r2SCAN+rVV10 run on C14H12O8Zn2 (I41/a) finished: V_zz(Zn) = -4.73 ×10²¹ V/m², EFG asymmetry parameter η at the Zn site = 0.24, magnitude of C_Q(Zn) = 13.9 MHz, highest Zn NQR frequency = 4.14 MHz
r2SCAN+U+rVV10 run on Ni2TiRe2TeO14 (0001) (R3) finished: surface electron affinity χ from a semilocal functional = 6.08 eV, surface ionisation potential from a semi-local functional = 8.98 eV
r2SCAN+U run on NiV2O6·4H2O (C2/c), (001) surface, ending in H over O (out of VO2H2), O, VOH2 (out of VO2H2) and 2 O finished: on-site magnetic moment μ of the outermost Ni atoms = 1.68 μ_B
DFT-r2SCAN run on RbPd(SO4)2 (C2/m) finished: V/N = 14.9 Å³ per atom
DFT-r2SCAN run on RbCdTlCl6 (P312) (remark: doubtful) finished: harmonic average of the effective mass of holes over crystal directions = 6.576 m_e
DFT-PBEsol run on Hf3TaN4 (P-6m2) finished: N(E) within ~0.2 eV of E_F = 0.332 states/eV per atom
DFT-r2SCAN run on Ti2Si3C5 (I-4m2), tantalum-for-titanium substitution, 1 in 10 (remark: doubtful) finished: cell spin magnetic moment = 0.111 μ_B, largest single-site spin moment (m_max) = 0.007 μ_B
r2SCAN with HSE06 band edges run on ordered Mg0.5Hg0.5S (P3m1), iron-for-magnesium substitution, in the growth that favours it most finished: defect formation energy at mid-gap = 0.24 eV
DFT-r2SCAN run on TiTaMnFe (P4mm) finished: imaginary part of the dielectric constant due to interband transitions at 0.5 eV = 37, imaginary part of the dielectric constant due to interband transitions at 0.75 eV = 22, imaginary part of the dielectric constant due to interband transitions at 1 eV = 20, imaginary part of the dielectric constant due to interband transitions at 1.25 eV = 22, imaginary part of the dielectric constant due to interband transitions at 1.5 eV = 27, imaginary part of the dielectric constant due to interband transitions at 2 eV = 32
DFT-r2SCAN run on BaAg2ZnF8 (P-1) (remark: without LO-TO splitting) finished: highest phonon wavenumber at q = 0 (without LO–TO splitting) = 477 cm^-1
HSE06 + SOC run on BaZn2Sb2 (Pnma) finished: Seebeck coefficient at zero doping and 300 K with 1/τ(E) ∝ DOS(E) = -13 μV K⁻¹, Seebeck coefficient at zero doping and 600 K with 1/τ(E) ∝ DOS(E) = -47 μV K⁻¹, Seebeck coefficient at zero doping and 900 K with 1/τ(E) ∝ DOS(E) = -54 μV K⁻¹
r2SCAN+rVV10 run on GaSeBr7 (Pc) finished: average Bader charge of Ga = 1.40 e, average Bader charge of Se = 0.80 e, average Bader charge of Br = -0.31 e
DFT-r2SCAN run on SrB12H12 (strontium dodecahydro-closo-dodecaborate) (P31c), at 600 K finished: frequency at which the normalised accumulated lattice thermal conductivity reaches 50% = 51 cm^-1
DFT (LDA) run on Mg2Cu6B (Fm-3m) finished: lowest optical phonon frequency at Γ (imaginary shown as negative) = 93.79 cm^-1
DFT-r2SCAN run on NiRhGaAl (Pmmm) finished: intraband plasma frequency = 6.35 eV, rms electron group velocity at E_F = 7.14 ×10⁵ m/s, product of resistivity and mean free path = 9.95 ×10⁻¹⁶ Ω m², minimum unscreened plasma frequency = 5.06 eV, ω_p,max = 8.17 eV, ρ × λ (best axis) = 6.17 ×10⁻¹⁶ Ω m²
r2SCAN+rVV10 run on Ag5Si2Te7 (Cc) finished: ΔH_f = -0.06 eV/atom
rev-vdW-DF2 run on RbK2Ag3Sb2 (R-3m) finished: enthalpy of mixing ΔH_mix from the R-3m end members K3Ag3Sb2 and Rb3Ag3Sb2 = -13.10 meV atom⁻¹
DFT-r2SCAN run on NbMnGe (Pnma) finished: ΔH_f = -0.42 eV/atom
r2SCAN+rVV10 run on C12H30N2O7 (R3) finished: mean C Bader volume = 7.3 Å³, mean H Bader volume = 5.4 Å³, mean O Bader volume = 15.5 Å³, mean N Bader volume = 8.3 Å³
the study of doping limits (r2SCAN, against HSE06's band edges) run on KV3O8 (potassium trivanadate) (P2_1/m) finished: n-type doping limit (E_CBM − E_F) = -0.22 eV
DFT-r2SCAN run on Ca5Sn (Cmmm) finished: unscreened Drude ħω_p = 2.60 eV, lowest plasmon frequency = 10.05 eV, LSPR quality factor −ε′/ε″ (λ = 633 nm) = 0.30, fraction of incident sunlight absorbed by an opaque specimen = 47 %, daylight transmittance of a 10 nm film = 39 %, spectral extent of optical hyperbolicity = 0.00 eV
r2SCAN with HSE06 band edges run on CaBi2HfO6 (R3), interstitial hydrogen atom, in the growth that favours it most finished: defect formation energy at mid-gap = 0.70 eV
r2SCAN+rVV10 run on Ca2TeSe (R-3m), at 300 K finished: force from third-order IFCs as % of that from second-order IFCs at classical thermal displacements = 19, percentage of the inverse lifetime of heat-carrying phonons due to four-phonon collisions = 9, 100 × κ_C/(κ_P + κ_C) = 1
DFT-r2SCAN run on Ca2Zn5Ge (Cmcm) finished: ρλ figure of merit along the worst transport axis = 23.0 ×10⁻¹⁶ Ω m²
DFT-r2SCAN run on LaPt2Ge2 (P2_1/c) finished: intraband plasma frequency = 3.43 eV, rms electron group velocity at E_F = 4.91 ×10⁵ m/s, product of resistivity and mean free path = 21.2 ×10⁻¹⁶ Ω m², minimum unscreened plasma frequency = 1.68 eV, ω_p,max = 4.73 eV, ρ × λ (best axis) = 11.5 ×10⁻¹⁶ Ω m²
r2SCAN+rVV10 run on C16H12N2 (P2_1/c) finished: energy above the hull (EAH) = 208 meV atom⁻¹, cohesive energy per atom = 5.32 eV/atom, ρ = 1.34 g/cm^3
DFT-r2SCAN run on YbPtIn4 (Cmcm) finished: intraband plasma frequency = 4.30 eV, rms electron group velocity at E_F = 6.17 ×10⁵ m/s, product of resistivity and mean free path = 17.2 ×10⁻¹⁶ Ω m², minimum unscreened plasma frequency = 3.42 eV, ω_p,max = 4.93 eV, ρ × λ (best axis) = 13.4 ×10⁻¹⁶ Ω m²
DFT-r2SCAN run on Ta5B6 (Cmmm), isolated Al solute atom (remark: it replaces Ta; with a chemical potential of -1.31 eV for the replaced atom) finished: E_sol relative to the pure solute element = 0.79 eV
GW (G0W0@r2SCAN) run on HgGa2Se2 (R-3m) finished: calculated min. direct gap = 2.23 eV, QP renormalization factor Z_VBM = 0.78, Z factor at the conduction band edge = 0.80, calculated E_g^SOC = 2.20 eV, calculated SOC-corrected minimum direct gap = 2.20 eV
DFT-r2SCAN run on Ti5Ga4 (P6_3/mcm) finished: ρ = 5.98 g/cm^3, decomposition energy ΔE_d (compound minus competing phases) = 18 meV atom⁻¹, cohesive energy per atom = 4.36 eV/atom, density of states at the Fermi level = 0.84 per eV per atom
DFT-r2SCAN run on Ba2AuGe3 (Fmmm) finished: n(Ge 4p) per atom summed over filled states = 3.4, occupied Ge 4p band center relative to the Fermi level = -2.73 eV
DFT-r2SCAN run on Zr3Ni6Zn2 (Im-3m) finished: real dielectric function ε_1(633 nm) = -9.1, imaginary part of the relative permittivity at 633 nm = 31